First-principles data

We ran r2SCAN + spin-orbit coupling on electrons in half-Heusler IrTiAs (remark: The undoped crystal's own electrons and holes change the coefficient by 10 μV/K or more up to 10¹⁸ per cm³ at 900 K, and the second set's often at heavier doping and lower temperature too. Those values hang on the gap, and on giving electrons and holes the same relaxation time. r2SCAN usually makes a gap too narrow. HSE06 gives these bands a gap of 1.42 eV) and found that its Seebeck coefficient at 900 K (doping 1e+18 per cm³) is -556 μV/K, its Seebeck coefficient at 900 K (doping 1e+19 per cm³) is -584 μV/K, its Seebeck coefficient at 900 K (doping 1e+20 per cm³) is -394 μV/K and its Seebeck coefficient at 900 K (doping 1e+21 per cm³) is -218 μV/K.
When cubic PuLiCs2Cl6 [Fm-3m] is calculated with r2SCAN+U, the other spins edge below the valence band top is 1.70 eV and the other spins edge above the conduction band bottom is 1.68 eV.
When Pt5Au [P4/mmm] is calculated with r²SCAN, the elastic constant (C11) is 313 GPa, the elastic constant (C12) is 201 GPa, the elastic constant (C13) is 217 GPa, the elastic constant (C33) is 284 GPa and the elastic constant (C66) is 33.1 GPa.
When triclinic In2TeS5 [P-1] is calculated with HSE06+D3, the calculated band gap is 2.0 eV.